First-principles data

Calculations on CaCoMnGe₂ in I-4m2, #119 with r²SCAN (remark: doubtful; without LO-TO splitting) yield a highest optical phonon frequency at Γ of 283 cm-1.

With r2SCAN with hybrid band edges, we obtain for amorphous GaScO3 on GaN (remark: a learned potential made the glass; this method failed a lab check: barrier for electrons) an electron injection barrier of 1.235 eV.

Calculations on Cu₂AgZn in P4/mmm, #123 with HSE03 (remark: doubtful) yield a mean magnitude of the group velocity on the Fermi surface of 11.82 10⁵ m/s.

Calculations on AlGeSe₃ in R-3, #148 with rev-vdW-DF2 yield a crystal density of 4.78 g/cm^3 and a formation energy with respect to competing phases of 5 meV per atom.

Calculations on K₂PmDySe₄ in P2/m, #10 with r2SCAN+rVV10 shifted to the HSE06 gap yield a refractive index in the long-wavelength limit of 2.29, a high-frequency dielectric constant of 5.26, a n at 589 nm of 2.45, a Δn(λ → ∞) of 0.135, a birefringence value (Δn) at λ = 589 nm of 0.188 and a lowest photon energy with direct absorption coefficient α_dir ≥ 1 μm⁻¹ of 3.31 eV.

Calculations on Y₂BiSbO₈ in Cmmm, #65 with r2SCAN shifted to the HSE06 gap yield a computed offset of the absorption onset above the band gap of 0.71 eV, a lowest photon energy with direct absorption coefficient α_dir ≥ 10 μm⁻¹ of 3.51 eV, a 589 nm absorption coefficient due to k-conserving transitions of 0.023 per μm and a photovoltaic efficiency limit of a 0.5 μm film from direct optical transitions of 7.6 %.

Calculations on ordered Sr₀.₅Ca₀.₅Se in P4/nmm, #129 with r2SCAN+rVV10 yield a ratio of bulk to shear moduli (K/G) of 1.49, a longitudinal wave speed cL of 4.73 km/s, a shear-wave speed cs of 2.82 km/s, a vm of 3.12 km/s, a Debye temperature of 305 K and a minimum phonon thermal conductivity of 0.62 W m-1 K-1.

With r²SCAN, we obtain for ordered Mg₀.₇₅Hg₀.₂₅S in P-43m, #215 (at 2 GPa) a computed band gap of 2.49 eV.

With r²SCAN, we obtain for ZrCo₃B in Pm-3m, #221 an EFG tensor eigenvalue Vzz for Zr of 2.13 ×10²¹ V/m², an EFG asymmetry parameter η at the Zr site of 0.00, a magnitude of the Zr quadrupole coupling constant of 9.05 MHz, a highest ν_NQR(Zr) of 2.71 MHz, an EFG tensor eigenvalue Vzz for Co of -1.75 ×10²¹ V/m² and an EFG asymmetry parameter η at the Co site of 0.68.

With r2SCAN+rVV10, we obtain for the tetragonal CdSnP₂(110)/cubic InP(110) heterojunction (remark: not checked against measurements) a valence-band offset (CdSnP₂ minus InP) of 0.05 eV and a conduction-band offset (CdSnP₂ minus InP) of -0.17 eV.

With r²SCAN, we obtain for Y₆RhS₄ in Cmcm, #63 a modulus of rigidity (G) of 44.5 GPa, a Young's modulus E of 114 GPa, a lateral contraction ratio ν of 0.28, a crystal density of 5.09 g/cm^3 and a bulk modulus under hydrostatic loading of 84.7 GPa.

With HSE06, we obtain for Sc₂Hf₃Ir₃Cu₂Sn₂Sb₃ in Imm2, #44 a computed minimum direct band gap of 0.82 eV.

With r²SCAN, we obtain for Y₂Ru₂Al in C2/c, #15 an Im ε_inter at ħω = 3 eV of 16 and an Im ε_inter at ħω = 5 eV of 6.6.

Calculations on Cl incorporated on the O sublattice (Cl_{O}) in ordered W₀.₅Mo₀.₅O₃ in Amm2, #38 (site 4e at 0.5 0.24 0.34) with DD-RSH-CAM (remark: further charges may be stable) yield a (1+/0) CTL above the VBM of 2.82 eV and a (1+/0) CTL below the CBM of 0.82 eV.

With HSE06, we obtain for Cs₂TiBr₅I in I4mm, #107 a cell length a of 7.908 angstrom, a lattice constant c of 11.08 angstrom, a crystal density of 4.027 g/cm^3, a mean nearest-neighbour distance of 2.855 angstrom and a minimum nearest-neighbour distance of 2.497 angstrom.

Calculations on Mg₂ZnTe₃ in Cc, #9 with r2SCAN+rVV10 yield a bulk modulus K of 43 GPa.

With r²SCAN, we obtain for Sc4TaRh5 in P4/mmm an EFG tensor eigenvalue Vzz for Ta of 3.81 ×10²¹ V/m², an EFG asymmetry parameter η at the Ta site of 0.00, a magnitude of the Ta quadrupole coupling constant of 292 MHz and a highest ν_NQR(Ta) of 62.6 MHz.

With r2SCAN with spin–orbit coupling, we obtain for Cs₂PbV₂O₇ in R-3m, #166 a valence-band spin splitting of 0.00 meV, a linear-in-k valence-band spin-splitting parameter of 0.00 eV Å, a conduction-electron spin splitting of 0.00 meV and a conduction band spin splitting parameter αc of 0.00 eV Å.

Calculations on BaY2CuO5 in Pnma with r2SCAN0 (remark: in its own antiferromagnetic order) yield a magnetic moment per atom of 0.00 μ_B/atom.

With r²SCAN, we obtain for Sr₄Cu₃Au in Pmm2, #25 a bulk modulus K of 32 GPa.

Calculations on Zr₄SiTe₂ in I4/mcm, #140 with r²SCAN yield a heat of formation of -0.93 eV/atom.

Calculations on CaBi₃ in P-1, #2 with r2SCAN+rVV10 yield an EFG tensor eigenvalue Vzz for Ca of 0.90 ×10²¹ V/m², an EFG asymmetry parameter η at the Ca site of 0.84, a magnitude of the Ca quadrupole coupling constant of 0.890 MHz and a highest ν_NQR(Ca) of 0.176 MHz.

Calculations on ErAgW2O8 in C2/m with r²SCAN yield a frequency ω of the strongest infrared-active mode of 576 cm-1, an absolute infrared intensity of the most intense band of 2076 km/mol, a ΣI_IR of 10384 km/mol and a highest longitudinal-optic (LO) polar mode frequency of 962 cm-1.

Calculations on CaPtAl₉ in P6₃/mmc, #194 with r²SCAN yield a hyperbolic window width of 0.00 eV and a ⟨ε2^inter⟩ (800–2500 nm) of 56.

Calculations on Mg₃Al in Pm-3m, #221 with r²SCAN yield a volume-normalised absorption cross-section of a small spherical particle in water over 400–700 nm of 6.1 μm²/μm³ and a volume-normalised absorption cross-section of a small spherical particle in water over 700–1350 nm of 1.4 μm²/μm³.

With r2SCAN+rVV10, we obtain for amorphous bismuth tantalum oxide (Ta/(Bi+Ta) = 0.5) (remark: a learned potential made the glass) a constant-volume specific heat (harmonic approximation, 100 K) of 0.129 kJ/(kg K), a constant-volume specific heat (harmonic approximation, 150 K) of 0.177 kJ/(kg K), a constant-volume specific heat (harmonic approximation, 200 K) of 0.213 kJ/(kg K), a constant-volume specific heat (harmonic approximation, 250 K) of 0.239 kJ/(kg K), a constant-volume specific heat (harmonic approximation, 300 K) of 0.259 kJ/(kg K) and a constant-volume specific heat (harmonic approximation, 400 K) of 0.284 kJ/(kg K).

Calculations on CdSb₂ in I4₁22, #98 with r2SCAN+rVV10 yield a hydrostatic pressure coefficient of the energy gap of 6.8 meV/GPa, a computed volumetric deformation potential of the energy gap of -0.24 eV, a computed logarithmic volume derivative of the minimum direct bandgap of -2.95 eV and a bulk modulus under hydrostatic loading of 35.8 GPa.

With MACE-MPA-0 (machine-learned potential), we obtain for ordered Sn₀.₆₂₅Si₀.₃₇₅ in P-4m2, #115 (+3.38% shear strain between [110] and [001]) an energy difference ΔE with respect to the unstrained lattice of 1.988 meV per atom and a σ_shear of 0.654 GPa.

With r2SCAN+U, we obtain for Fe2B2O5 in P1 an effective electron mass at 3° to the a direction of 1.4 m_e, an electron mass 11° off the c-axis of 7.7 m_e and an effective electron mass at 11° to the b* axis of 12 m_e.

With HSE06, we obtain for C₁₂H₁₁CdN₅O₆ in P-1, #2 a computed minimum direct band gap of 4.47 eV and a computed band gap with SOC of 4.47 eV.

Calculations on Bi₂CoMnO₆ in C2/c, #15 with r2SCAN+U yield a local magnetic moment on Co of 2.56 μ_B and a local magnetic moment on Mn of 2.75 μ_B.

Calculations on FrGeAt₃ in R3m, #160 with r2SCAN shifted to the HSE06 gap with spin–orbit coupling yield a computed offset of the absorption onset above the band gap of 0.08 eV, a lowest photon energy with direct absorption coefficient α_dir ≥ 10 μm⁻¹ of 1.24 eV, a 589 nm absorption coefficient due to k-conserving transitions of 31 per μm and a photovoltaic efficiency limit of a 0.5 μm film from direct optical transitions of 11.2 %.